{"compound": "Ba₃CaAu", "space_group": "Pm3̄m, no. 221", "method": "r2SCAN meta-GGA", "mean Bader charge (Ba) [e]": 0.92, "mean Bader charge (Ca) [e]": -1.06, "mean Bader charge (Au) [e]": -1.70}
{"compound": "Rb₄CaPu₃O₁₂", "space_group": "Im3̄m, no. 229", "method": "r2SCAN+U", "mean Bader charge (Rb) [e]": 0.85, "mean Bader charge (Ca) [e]": 1.64, "mean Bader charge (Pu) [e]": 2.68, "mean Bader charge (O) [e]": -1.09}
{"compound": "Na₂AsS₃", "space_group": "C2/m, no. 12", "method": "r2SCAN meta-GGA", "mean Bader charge (Na) [e]": 0.87, "mean Bader charge (As) [e]": 0.97, "mean Bader charge (S) [e]": -0.90}
{"compound": "Y₂Co₃Al₉", "space_group": "C2/c, no. 15", "method": "r2SCAN meta-GGA", "mean Bader charge (Y) [e]": 1.47, "mean Bader charge (Co) [e]": -3.49, "mean Bader charge (Al) [e]": 0.84}
{"compound": "ScTaRu₂", "space_group": "Fm3̄m, no. 225", "method": "r2SCAN meta-GGA", "mean Bader charge (Sc) [e]": 1.55, "mean Bader charge (Ta) [e]": 1.14, "mean Bader charge (Ru) [e]": -1.34}
{"compound": "Sc₂TiCo₂", "space_group": "Immm, no. 71", "method": "r2SCAN meta-GGA", "mean Bader charge (Sc) [e]": 1.46, "mean Bader charge (Ti) [e]": 0.69, "mean Bader charge (Co) [e]": -1.81}
{"compound": "Dy₂Al₃Ge₄", "space_group": "Cmce, no. 64", "method": "r2SCAN meta-GGA", "mean Bader charge (Dy) [e]": 1.53, "mean Bader charge (Al) [e]": 1.50, "mean Bader charge (Ge) [e]": -1.89}
{"compound": "Ca₂MgAl", "space_group": "Fm3̄m, no. 225", "method": "r2SCAN meta-GGA", "mean Bader charge (Ca) [e]": 1.25, "mean Bader charge (Mg) [e]": -0.32, "mean Bader charge (Al) [e]": -2.17}